DFT results

KNaCdTe₂ (I4̄m2) by HSE06 -> volume of the conventional unit cell 343.2 Å³, number of formula units Z 2
tetragonal YNbO4 (I41/a) by optB88-vdW -> conventional cell volume (Z = 4) 301.0 Å³, volume per atom 12.54 Å³
Ga₂AlBN₄ (Pm) by rSCAN -> unit-cell volume 78.29 Å³, number of atoms in the cell 8
TiWCr₂N₂ (P4mm) by PBEsol -> volume of the unit cell 61.42 Å³, number of formula units Z 1, volume per atom 10.24 Å³
Sr₂SbBr (I4₁/amd) by HSE06 -> unit-cell volume 589.5 Å³, number of atoms in the cell 16, volume per atom 36.84 Å³
LiBeAlF₆ (P312) by r2SCAN -> unit cell volume (Z = 1) 75.33 Å³
Ga₃Al₃NSb₅ (P3m1) by LDA -> cell volume 305.1 Å³, number of formula units Z 1
NaIH₆ (R3̄m) by PBEsol+SOC -> cell volume (hexagonal axes, Z = 3) 448.3 Å³, volume per atom 18.68 Å³